Compound	Symmetry	Case	Functional	Remark	Result
(001) C$_{2}$NO$_{3}$Zr$_{6}$ surface	C2/m	terminated by 3 O, with 3 Zr beneath	DFT-r2SCAN	-	work function φ 5.05 eV
MnRu$_{2}$Ti	P4/mmm	-	DFT-r2SCAN	-	mean Ti Bader volume 8.9 Å3; mean Mn Bader volume 10.7 Å3; mean Ru Bader volume 18.3 Å3
Al$_{3}$La$_{5}$Sr	P6$_{3}$/mcm	-	DFT-r2SCAN	-	V$_{zz}$(Sr) 2.69 ×10²¹ V/m²; quadrupole asymmetry parameter for strontium 0.00; Sr quadrupolar coupling constant C$_{Q}$ (absolute value) 19.9 MHz; Sr NQR frequency ν$_{NQR}$ (highest line) 3.31 MHz; V$_{zz}$(Al) -0.49 ×10²¹ V/m²; quadrupole asymmetry parameter for aluminum 0.65
MgPdSi$_{2}$Sr	I$\bar{4}$m2	-	DFT-r2SCAN	metallic, and in good metals electrons carry most of the heat	κ$_{el}$ at 300 K from the Wiedemann–Franz relation 45 W m⁻¹ K⁻¹; K/G 1.58; speed of longitudinal sound waves 5.66 km s⁻¹; shear sound velocity 3.32 km s⁻¹; Debye sound velocity v$_{D}$ 3.68 km s⁻¹; θ$_{Debye}$ 405 K; κ$_{L}$,min 0.94 W m⁻¹ K⁻¹
Ag$_{2}$AsO$_{6}$V	P$\bar{1}$	silicon on the vanadium site ($\mathrm{Si_{V}}$)	r²SCAN with HSE06 band edges	-	charge-state transition level (0/+) under the CBM 2.68 eV; charge-state transition level (-/0) under the CBM 1.59 eV
Sr3GeBr2	Immm	(001) surface	DFT-r2SCAN	-	surface ionization potential (IP) 2.09 eV
(001) Cd$_{2}$PSb$_{3}$Sn$_{2}$ surface	C2	terminated by a half-occupied layer of Sb, with Cd beneath	r²SCAN+rVV10	-	Sb surface-atom displacement along the outward normal, referenced to the slab center -0.18 Å
La$_{2}$Sn$_{4}$Zr$_{3}$	P2$_{1}$/c	-	DFT-r2SCAN	-	mean La Bader volume 24.2 Å3; mean Zr Bader volume 18.8 Å3; mean Sn Bader volume 33.4 Å3
K$_{2}$P$_{2}$Si	Ibam	hole-type charge carriers	r²SCAN with spin–orbit coupling	-	thermopower at 900 K for a doping level of 1e+18 cm⁻³ 710 uV/K; thermopower at 900 K for a doping level of 1e+19 cm⁻³ 513 uV/K; thermopower at 900 K for a doping level of 1e+20 cm⁻³ 316 uV/K; thermopower at 900 K for a doping level of 1e+21 cm⁻³ 122 uV/K
Cr$_{2}$GaO$_{8}$Rb	C2/m	-	DFT-r2SCAN	-	highest polar LO phonon frequency 1043 cm-1
yttrium scandate (YScO$_{3}$)	Imma	-	DFT-r2SCAN	-	hole effective mass along [100] 0.68 mₑ; c-axis hole mass m$_{h}$,c 1.8 mₑ; effective mass of holes in the b direction 2.9 mₑ
CaSc$_{2}$Zn$_{3}$	P4/mmm	-	DFT-r2SCAN	-	D(E$_{F}$) 0.64 per eV per atom